First-principles data

formula  space group  theory  result
Tl8I4Br3F  C2/m  r2SCAN+rVV10  unit-cell volume (32 atoms) 1173 Å³; volume per atom 36.66 Å³
rhombohedral As2Te3  -  vdW-DF-cx  unit-cell volume (hexagonal axes) 411.0 Å³; number of formula units Z 3
BaPdS2O6  C2/c  DFT-r2SCAN  unit-cell volume 652.4 Å³; number of atoms in the cell 40
TiCu2Ni2  I4/mmm  r2SCAN+rVV10  unit-cell volume (10 atoms) 119.2 Å³; volume per atom 11.92 Å³